1. CaCdSn2 (P4/mmm): PET-OMat-S (machine-learned potential) cell volume 105.2 Å³, number of atoms in the cell 4, volume per atom 26.30 Å³
2. rhombohedral FLiBe (Li₂BeF₄) (R3̄, no. 148): PBE+D3 cell volume (hexagonal axes, Z = 18) 1372 Å³, volume per atom 10.89 Å³